| formula | symmetry | theory | remark | result |
|---|---|---|---|---|
| La2 Pd1 Pt1 Zn1 | P2$_1$/m, No. 11 | r2SCAN meta-GGA | - | unit cell volume (10 atoms) 237.7 Å³; volume per atom 23.77 Å³ |
| Ti31S32 | Cm | r2SCAN meta-GGA | - | unit cell volume (Z = 2) 1889 Å³ |
| Cu1 S2 Zn1 | P3m1, No. 156 | SevenNet-l3i5 (machine-learned potential) | - | unit cell volume (Z = 1) 75.98 Å³ |
| Br1 Cd1 Cl1 O2 Sr2 | I4mm, No. 107 | r²SCAN+D3(BJ) | - | unit cell volume 286.6 Å³; number of formula units Z 2 |
| Al3 C2 Ga1 La2 Mn4 | I4mm, No. 107 | MACE-MPA-0 (machine-learned potential) | - | unit cell volume 366.9 Å³; number of formula units Z 2 |
| delta-molybdenum mononitride | P6$_3$mc, No. 186 | r2SCAN meta-GGA | - | unit cell volume (16 atoms) 160.6 Å³ |
| Y1 Zn2 | P$\bar{6}$2m, No. 189 | SCAN+rVV10 | - | unit cell volume 172.8 Å³; number of atoms in the cell 9 |
| Al2 Ge2 O10 Te1 | P4$_2$/mnm, No. 136 | r²SCAN+rVV10 | - | unit cell volume (Z = 2) 282.6 Å³ |
| Sr3Hg2 | P4/mbm | r2SCAN meta-GGA | - | unit cell volume 363.2 Å³; number of atoms in the cell 10 |
| Ba1 Lu1 Ni1 O5 Yb1 | Imm2, No. 44 | DFT (PBEsol) | doubtful: the pseudopotential, basis or grid may have caused an error | unit cell volume 229.9 Å³; number of atoms in the cell 18 |
| Co1 Mn1 Ni1 Pt1 | Pmmm, No. 47 | SevenNet-l3i5 (machine-learned potential) | - | unit cell volume (Z = 1) 50.71 Å³ |
| Cr3 Fe3 Ge2 | R32, No. 155 | DFT (PBEsol) | - | unit cell volume (hexagonal axes) 272.6 Å³; number of atoms in the cell 24 |
| Au2 Rh1 Zn3 | P4/mmm, No. 123 | DFT (PBEsol) | - | unit cell volume (6 atoms) 87.46 Å³; volume per atom 14.58 Å³ |
| barium monogermanide (BaGe) | Cmcm, No. 63 | revPBE | - | unit cell volume (Z = 4) 280.4 Å³ |
| Bi1 Sc5 Te4 | Immm, No. 71 | DFT (PBEsol) | - | unit cell volume 495.5 Å³; number of formula units Z 2 |
| PdPt3Ag4 | C222 | DFT (PBEsol) | - | unit cell volume (16 atoms) 250.6 Å³ |
| LaCuO2 | P63/mmc | DFT (PBEsol) | - | unit cell volume 141.7 Å³; number of atoms in the cell 8; volume per atom 17.71 Å³ |
| InGaPAs | R3m | DFT-LDA | - | unit cell volume (hexagonal axes, 12 atoms) 282.7 Å³ |
| rhenium dinitride (ReN$_2$) | Pa$\bar{3}$, No. 205 | r2SCAN meta-GGA | - | unit cell volume (Z = 4) 119.2 Å³; volume per atom 9.930 Å³ |
| Gd1 La6 Se8 | Fm$\bar{3}$m, No. 225 | PET-OMat-S (machine-learned potential) | - | unit cell volume (Z = 4) 1797 Å³; volume per atom 29.95 Å³ |
| Lu5Rh4Ge10 | P4/mbm | r2SCAN meta-GGA | - | unit cell volume 698.1 Å³; number of formula units Z 2 |
| Br6 Ca2 Zr1 | P2$_1$/m, No. 11 | r²SCAN+rVV10 | - | unit cell volume 537.3 Å³; number of atoms in the cell 18 |
| NbSn2S4Se2 | C2/m | rVV10 | - | unit cell volume (18 atoms) 433.3 Å³ |
| TiIn3 | I4/mmm | HSE06 hybrid DFT | - | unit cell volume (8 atoms) 167.5 Å³ |